Simulation summary

ZrPdIn5 [P4/mmm]
functional: DFT-r2SCAN
perceptual lightness L*: 81
a* value: -2
b* (CIELAB color): 0.00
CIELAB chroma: 2

Y3PdAl3Si2 [P-62m]
functional: DFT-r2SCAN
ΔSC: 0.14 meV
relative spread of the superconducting gap: 93 %
λL: 76 nm
coherence length in the superconducting state: 450 nm
phonon-enhanced Sommerfeld coefficient: 11 mJ/(K² mol of formula units)
spin-summed density of states at the Fermi energy: 0.36 per eV per atom

Cs2TiF4Cl2 [C2/m], (010) face, slab thickness = 10.3 Å
functional: HISS+SOC
computed band gap: 5.45 eV

Cs2UO2(P2O7) [Pmmn], N_O defect, site 2b, x/a = 0.25, y/b = 0.75, z/c = 0.09
functional: r2SCAN with HSE06 band edges
(0/-1) acceptor level above the valence band: 2.25 eV
(0/-1) acceptor level below the conduction band: 2.10 eV